First-principles data

compound; space group; theory; result
Y2MgPt4Al3; P-4m2; r2SCAN meta-GGA; "Pt–Al nearest-neighbor distance 2.46 angstrom; Mg–Pt nearest-neighbor distance 2.62 angstrom; Y–Pt nearest-neighbor distance 3.13 angstrom"
Cs4Au2HI; Cmcm; r²SCAN+rVV10; "Cs–H nearest-neighbor distance 3.07 angstrom; Cs–Au nearest-neighbor distance 3.48 angstrom; Cs–I nearest-neighbor distance 4.02 angstrom"
Mn1 Na2 O4 Tl1; P2/m, #10; r²SCAN+U; "Mn–O nearest-neighbor distance 1.92 angstrom; Tl–O nearest-neighbor distance 2.18 angstrom; Na–O nearest-neighbor distance 2.32 angstrom"
Ga1 Ge1 Pt2 Sr1; P4/nmm, #129; r2SCAN meta-GGA; "Pt–Ge nearest-neighbor distance 2.52 angstrom; Pt–Ga nearest-neighbor distance 2.57 angstrom; Sr–Pt nearest-neighbor distance 3.33 angstrom"
Am1 B4 Ga3 O12; C2, #5; r2SCAN meta-GGA; "B–O nearest-neighbor distance 1.36 angstrom; Ga–O nearest-neighbor distance 1.91 angstrom; Am–O nearest-neighbor distance 2.36 angstrom"
Co3 Pt1 Sc4; Pmmm, #47; r2SCAN meta-GGA; "Sc–Co nearest-neighbor distance 2.69 angstrom; Sc–Pt nearest-neighbor distance 2.76 angstrom"
C6H6N6S; P21/c; r²SCAN+rVV10; "C–H nearest-neighbor distance 1.08 angstrom; nearest-neighbour spacing d(N–N) 1.31 angstrom; C–N nearest-neighbor distance 1.35 angstrom; C–S nearest-neighbor distance 1.73 angstrom"
La2 Pd2 Sn1; P4/mbm, #127; r2SCAN meta-GGA; "nearest-neighbour spacing d(Pd–Pd) 2.82 angstrom; La–Pd nearest-neighbor distance 2.94 angstrom; Pd–Sn nearest-neighbor distance 3.12 angstrom"
Ca4 In1 Zn3; I4/mmm, #139; r2SCAN meta-GGA; "Ca–Zn nearest-neighbor distance 3.18 angstrom; Ca–In nearest-neighbor distance 3.24 angstrom"
ordered In₁.₅Ga₀.₅F₃; Fm3̄m, #225; r2SCAN meta-GGA; "Ga–F nearest-neighbor distance 1.90 angstrom; In–F nearest-neighbor distance 2.55 angstrom"
CoRhAs; P4/nmm; r2SCAN meta-GGA; "Co–As nearest-neighbor distance 2.32 angstrom; Rh–As nearest-neighbor distance 2.37 angstrom"
Nb2 Ni1 S4 Se2; C2/m, #12; r²SCAN+rVV10; "Ni–S nearest-neighbor distance 2.18 angstrom; Ni–Se nearest-neighbor distance 2.32 angstrom; Nb–S nearest-neighbor distance 2.49 angstrom"
Ta4Nb3Pd; P4/mmm; r2SCAN meta-GGA; "Ta–Nb nearest-neighbor distance 2.81 angstrom; Ta–Pd nearest-neighbor distance 2.83 angstrom"
Se8 Ti1 V3; R3̄m, #166; r²SCAN+rVV10; "V–Se nearest-neighbor distance 2.50 angstrom; Ti–Se nearest-neighbor distance 2.53 angstrom"
LaYCo2Ga2; P-3m1; r2SCAN meta-GGA; "Co–Ga nearest-neighbor distance 2.48 angstrom; Y–Ga nearest-neighbor distance 3.02 angstrom; La–Co nearest-neighbor distance 3.24 angstrom"
Ag1 Cl6 K1 Th1; P3̄1c, #163; r²SCAN+rVV10; "Th–Cl nearest-neighbor distance 2.70 angstrom; Ag–Cl nearest-neighbor distance 2.75 angstrom; K–Cl nearest-neighbor distance 3.07 angstrom"